UY3Rb3Se8 (R-3m, no. 166) by r²SCAN+rVV10 → cohesive energy E_c 4.81 eV per atom, D_calc 4.80 g cm⁻³